Compound; Symmetry; Method; Remark; Result
SnSi11; P3m1, #156; MACE-MPA-0 (machine-learned potential); -; "unit cell volume 259.8 Å³; number of formula units Z 1"
ReAg2Cl6; R-3; rVV10; not the ground state; "unit cell volume (hexagonal axes) 630.2 Å³; number of formula units Z 3"
ordered CdS0.4Se0.4Te0.2; I-4m2, #119; DFT (PBE); -; unit cell volume (20 atoms) 588.9 Å³
TlWBr3Cl3; Cm, #8; r²SCAN+U+rVV10; -; "unit cell volume (16 atoms) 497.9 Å³; volume per atom 31.12 Å³"
SnSi2; Fm-3m, #225; PW91; -; "unit cell volume 284.8 Å³; number of atoms in the cell 12; volume per atom 23.73 Å³"
AgIn; Pnma, #62; DFT (r2SCAN); -; "unit cell volume (Z = 4) 167.2 Å³; volume per atom 20.90 Å³"
InSeH; Pm; DFT (LDA); doubtful: it relaxed to a cell whose proportions differ from the given one's by over 8%; "unit cell volume 135.2 Å³; number of atoms in the cell 6"
CaPdAuGa2; I-4m2, #119; DFT (LDA); -; "unit cell volume 185.1 Å³; number of atoms in the cell 10; volume per atom 18.51 Å³"